Pb3Zr2N2S2 (space group P-3m1); PBEsol; unit cell volume 198.0 Å³; number of atoms in the cell 9; volume per atom 22.00 Å³
BaGa2I6 (space group R3); r2SCAN+rVV10; volume of the unit cell (hexagonal axes, Z = 3) 1172 Å³
CsAu3Se2 (space group C2/m); r2SCAN; conventional cell volume (12 atoms) 378.1 Å³; volume per atom 31.50 Å³
Fe6WO12 (space group R-3); r2SCAN; unit-cell volume (hexagonal axes, Z = 3) 582.0 Å³; volume per atom 10.21 Å³
In2Ga3AlP6 (space group P-4m2); PET-MAD-S 1.6 (machine-learned potential); unit cell volume 264.3 Å³; number of formula units Z 1
CoAuO2 (space group P63/mmc); r2SCAN+rVV10; unit cell volume 86.64 Å³; number of atoms in the cell 8; volume per atom 10.83 Å³
Zr3GeO8 (space group I-42m); r2SCAN+D3(BJ); unit cell volume 261.8 Å³; number of formula units Z 2
zinc-blende CdS (space group F-43m); PBEsol; cell volume (8 atoms) 198.4 Å³
Sn3S2Se (space group C2/c); GAM (remark: doubtful: this method may have relaxed the cell to another structure than the given one); cell volume V 704.8 Å³; number of formula units Z 4; volume per atom 29.37 Å³
Ti3Pt (space group Pm-3n); r2SCAN; unit cell volume 127.6 Å³; number of formula units Z 2
Pb5TiV4O15 (space group Cmm2); PBE+U; unit-cell volume 721.5 Å³; number of atoms in the cell 50
Ba6IrAg2 (space group P21/c); r2SCAN; unit cell volume (18 atoms) 812.2 Å³
BaSrHfZrO6 (space group Pmmm); SevenNet-l3i5 (machine-learned potential); cell volume V (10 atoms) 148.0 Å³
SrCaGe4O10 (space group P1); PBEsol; volume of the conventional unit cell 187.5 Å³; number of formula units Z 1; volume per atom 11.72 Å³
CuPt-ordered GaAlAs2 (space group R3m); GFN1-xTB (tight binding); unit-cell volume (hexagonal axes) 273.9 Å³; number of formula units Z 3
TaVN2 (space group P-6m2); PET-OMat-S (machine-learned potential); unit-cell volume 39.34 Å³; number of formula units Z 1
AgSbS2 (space group P2/c); MACE-MPA-0 (machine-learned potential); conventional cell volume (Z = 4) 370.0 Å³; volume per atom 23.13 Å³
Ti2NbAl9 (space group C2/m); r2SCAN; unit cell volume 375.8 Å³; number of atoms in the cell 24; volume per atom 15.66 Å³
GdRhZn (space group Pnma); r2SCAN; unit cell volume (Z = 4) 227.3 Å³
InB3P2Sb2 (space group P-4m2); r2SCAN+SOC; unit cell volume (Z = 1) 144.3 Å³; volume per atom 18.04 Å³
bcc Rb; rSCAN; unit-cell volume (2 atoms) 190.4 Å³
Ni4Cu2Ag (space group Amm2); EAM (force field); volume of the conventional unit cell 343.8 Å³; number of formula units Z 4
K3Na5Ba4O8 (space group P-3m1); r2SCAN+rVV10; volume of the conventional unit cell 736.4 Å³; number of formula units Z 2
Sn3Ir2S3 (space group R-3); r2SCAN+rVV10; unit cell volume (hexagonal axes) 1008 Å³; number of atoms in the cell 48; volume per atom 21.01 Å³
Cs2CuAuCl6 (space group I4/mmm); MACE-MPA-0 (machine-learned potential); cell volume 610.1 Å³; number of atoms in the cell 20
NbCo (space group Pm-3m); PBEsol; cell volume (2 atoms) 28.09 Å³
CsNaBa2I4 (space group P21/c); r2SCAN+rVV10; unit cell volume 1413 Å³; number of atoms in the cell 32
Li2YSbTe2Se2 (space group P2/m); PET-OMAD-S (machine-learned potential); conventional cell volume 201.3 Å³; number of formula units Z 1
TiW2 (space group Fd-3m); optB88-vdW; cell volume V (24 atoms) 415.6 Å³
Ti2ZnN (space group Cmcm); r2SCAN; unit cell volume (16 atoms) 202.1 Å³
CaMg11Pd (space group C2/m); r2SCAN; volume of the unit cell 592.0 Å³; number of formula units Z 2
PbHgSe2 (space group P4/mmm); PET-OMat-S (machine-learned potential); unit cell volume 223.9 Å³; number of atoms in the cell 8; volume per atom 27.99 Å³